monoclinic Sc4As2PS [P2/m, #10]
functional: DFT-r2SCAN
highest phonon energy: 41 meV

tetragonal InNi2Sc2 [P4/mbm, #127]
functional: DFT-r2SCAN
highest phonon energy: 31 meV

SrCu2Si2 [I4/mmm]
functional: DFT-r2SCAN
highest phonon energy: 41 meV